Calculated properties

We ran vdW-DF on orthorhombic ruthenium diboride and found that its electronic DOS in a window of about ±0.4 eV centered on the Fermi energy is 0.261 states/eV per atom. We ran rev-vdW-DF2 on NbWSSe$_{3}$ in P3m1, no. 156 (remark: doubtful) and found that its electronic DOS in a window of about ±0.4 eV centered on the Fermi energy is 0.418 states/eV per atom. We ran r2SCAN meta-GGA on the Sc-Al-In compound ScAlIn$_{2}$ in P4/mmm, no. 123 and found that its electronic DOS in a window of about ±0.4 eV centered on the Fermi energy is 0.373 states/eV per atom. When Nb$_{4}$CN$_{3}$ in Pmm2, no. 25 is calculated with r2SCAN meta-GGA, the electronic DOS in a window of about ±0.4 eV centered on the Fermi energy is 0.305 states/eV per atom. When O on the C site (next to 6 Ta) in hafnium tantalum aluminum carbide HfTaAlC in P-3m1, no. 164 (1 in 8) is calculated with r2SCAN meta-GGA, the electronic DOS in a window of about ±0.4 eV centered on the Fermi energy is 0.335 states/eV per atom. We ran DFT-LDA on the lithium magnesium bismuth arsenide Li$_{2}$Mg$_{2}$BiAs in P2$_{1}$/m, no. 11 (2 + 2 superlattice) and found that its electronic DOS in a window of about ±0.4 eV centered on the Fermi energy is 0.134 states/eV per atom. When a neutral Ge vacancy (site 6 of 9) in Ge9Sn in R3m (30-atom cell) is calculated with DFT (PBE), the electronic DOS in a window of about ±0.4 eV centered on the Fermi energy is 0.227 states/eV per atom. When V10Sn3Si3 in P-62m is calculated with DFT (PBEsol), the electronic DOS in a window of about ±0.4 eV centered on the Fermi energy is 0.850 states/eV per atom. When ordered NbWS$_{1.5}$Se$_{2}$Te$_{0.5}$ in Cm, no. 8 is calculated with r²SCAN+rVV10, the electronic DOS in a window of about ±0.4 eV centered on the Fermi energy is 0.429 states/eV per atom. We ran DFT (PBE) on Ca2Ni6P5 in I4/mmm (+3% uniaxial strain along [001]) and found that its electronic DOS in a window of about ±0.4 eV centered on the Fermi energy is 0.581 states/eV per atom. When a neutral Sn antisite on the Si site (next to 3 C) in ordered SnSi$_{1.5}$Ge$_{0.5}$C$_{2}$ in Cm, no. 8 (30-atom cell) is calculated with DFT-LDA, the electronic DOS in a window of about ±0.4 eV centered on the Fermi energy is 0.117 states/eV per atom. We ran DFT (PBE) on the La-Co-In-Ga compound La$_{2}$CoIn$_{5}$Ga$_{5}$ in I-4m2, no. 119 (+0.5% biaxial strain in the (100) plane) and found that its electronic DOS in a window of about ±0.4 eV centered on the Fermi energy is 0.397 states/eV per atom, its total energy per atom referenced to zero strain is 0.284 meV atom⁻¹ and its average in-plane stress (tensile positive) is 0.361 GPa. When Mn substituting for Fe in PdFe in R-3m (25% Mn) is calculated with WC, the electronic DOS in a window of about ±0.4 eV centered on the Fermi energy is 1.008 states/eV per atom, the DOS spin polarization near E$_{F}$ is -61.16 %, the net μ$_{spin}$ per cell is 13.64 Bohr magnetons and the maximum atom-resolved spin moment is 3.624 Bohr magnetons. When ordered Mo$_{0.5}$W$_{0.5}$AlN$_{2}$ in P3m1, no. 156 (1 + 1 superlattice) is calculated with DFT-LDA, the electronic DOS in a window of about ±0.4 eV centered on the Fermi energy is 0.571 states/eV per atom. We ran DFT-LDA on Pb substituting for Bi in BiTaS4 in P-6m2 (1 in 4) and found that its electronic DOS in a window of about ±0.4 eV centered on the Fermi energy is 0.656 states/eV per atom. We ran r2SCAN meta-GGA on L12 PdPt$_{3}$ (remark: doubtful) and found that its electronic DOS in a window of about ±0.4 eV centered on the Fermi energy is 1.423 states/eV per atom.